Ni2Li (space group Fd-3m)
functional: PBEsol
volume of the conventional unit cell: 284.0 Å³
number of atoms in the cell: 24

In3Cu2Sc (space group P6/mmm)
functional: MS-B86bl
volume of the conventional unit cell (6 atoms): 119.3 Å³

Ni16Ca6P7 (space group Fm-3m)
functional: r2SCAN
volume of the conventional unit cell (116 atoms): 1527 Å³
volume per atom: 13.16 Å³

Au9Pd3La (space group C2/m)
functional: r2SCAN
volume of the conventional unit cell: 484.4 Å³
number of atoms in the cell: 26

ZnCd3Te4 (space group Pmm2)
functional: PBEsol+U
volume of the conventional unit cell: 258.8 Å³
number of formula units Z: 1

Co5H3 (space group C2/m)
functional: PBE
volume of the conventional unit cell (16 atoms): 119.8 Å³
volume per atom: 7.490 Å³

In3AlP3As (space group Pm)
functional: PBEsol
volume of the conventional unit cell: 197.3 Å³
number of formula units Z: 1

Rh2UGe2 (space group Fmmm)
functional: MACE-MPA-0 (machine-learned potential)
volume of the conventional unit cell (20 atoms): 354.9 Å³
volume per atom: 17.75 Å³

K2NiF6 (potassium hexafluoronickelate(IV)) (space group Fm-3m)
functional: r2SCAN
volume of the conventional unit cell (Z = 4): 519.5 Å³

NiIn10S10 (space group Pbam)
functional: r2SCAN
volume of the conventional unit cell: 997.9 Å³
number of formula units Z: 2
volume per atom: 23.76 Å³

BiAlBa2O6 (space group Fm-3m)
functional: SG4
volume of the conventional unit cell (Z = 4): 531.9 Å³

Ni5Mo (space group P-1)
functional: MACE-MPA-0 (machine-learned potential)
volume of the conventional unit cell: 69.71 Å³
number of formula units Z: 1
volume per atom: 11.62 Å³

Ag2CdIn (space group Pmm2)
functional: SevenNet-l3i5 (machine-learned potential)
volume of the conventional unit cell: 80.93 Å³
number of formula units Z: 1

Ca3SnN (space group Pm-3m)
functional: r2SCAN
volume of the conventional unit cell (5 atoms): 116.6 Å³

RbKMg2F6 (space group P4/mmm)
functional: SevenNet-l3i5 (machine-learned potential)
volume of the conventional unit cell: 137.0 Å³
number of formula units Z: 1

Cs2MnH3F3 (space group Fmm2)
functional: PBE
volume of the conventional unit cell (Z = 4): 761.0 Å³